Computed values

We ran r2SCAN on delafossite SmCuO2 (01-15) (half a plane of SmO2 termination above Cu) and found that its surface energy is 1.10 J/m2. When the (001) face of ScTiGe4 (scandium titanium germanide) (Amm2) is calculated with r2SCAN+rVV10, the surface energy is 1.57 J/m2. We ran r2SCAN+rVV10 on the (011) surface of Ba3TaAs3O (Pnma) (ending in BaAs over BaAs and TaO) and found that its surface energy is 0.76 J/m2. When Pt4AlGe2Si (20-1) (P21) is calculated with r2SCAN, the surface energy is 1.40 J/m2. We ran r2SCAN+rVV10 on the (10-17) surface of InAsTe3 (R3m) and found that its surface energy is 0.35 J/m2. When the (10-2) face of IrMoO6 (iridium molybdenum oxide) (P21/c) is calculated with r2SCAN, the surface energy is 0.63 J/m2. When the (100) surface of Ga2SiSe (I-42d) is calculated with r2SCAN, the surface energy is 0.78 J/m2. We ran r2SCAN on the (312) face of Co-Ni compound Co4Ni (I4/m) and found that its surface energy is 2.62 J/m2.